Computed values

Y7As3 (space group P63mc)
functional: r²SCAN
volume of the conventional unit cell (Z = 2): 533.4 Å³

rock-salt indium(III) nitride
functional: rSCAN
volume of the conventional unit cell (8 atoms): 100.9 Å³

Ta$_{3}$Ru$_{2}$Al (space group #123)
functional: r²SCAN
volume of the conventional unit cell (6 atoms): 97.44 Å³

K$_{2}$Tl$_{3}$InCl$_{6}$ (space group #5)
functional: HSE06
volume of the conventional unit cell: 806.0 Å³
number of formula units Z: 2
volume per atom: 33.58 Å³

SrYAgSe$_{3}$ (space group #12)
functional: PET-MAD-S 1.6 (machine-learned potential)
volume of the conventional unit cell: 632.4 Å³
number of atoms in the cell: 24

He$_{2}$CoFeF$_{6}$ (space group #123)
functional: r2SCAN+U
volume of the conventional unit cell (Z = 1): 113.0 Å³
volume per atom: 11.30 Å³

SiC$_{2}$O$_{6}$ (space group #21)
functional: PBEsol
volume of the conventional unit cell: 176.6 Å³
number of atoms in the cell: 18

Sc$_{2}$RuIn (space group #123)
functional: HSE06
volume of the conventional unit cell (4 atoms): 77.66 Å³
volume per atom: 19.42 Å³

NaPbIn$_{2}$Br$_{5}$ (space group #36)
functional: r2SCAN+rVV10
volume of the conventional unit cell (36 atoms): 1166 Å³

MgCoFeO$_{4}$ (space group #74)
functional: r2SCAN+U
volume of the conventional unit cell: 289.5 Å³
number of atoms in the cell: 28
volume per atom: 10.34 Å³

InGa$_{3}$Sb$_{4}$ (space group #38)
functional: PBE
volume of the conventional unit cell: 506.0 Å³
number of formula units Z: 2

LaGa$_{2}$Si$_{2}$ (space group #164)
functional: MS-B86bl
volume of the conventional unit cell (Z = 1): 109.0 Å³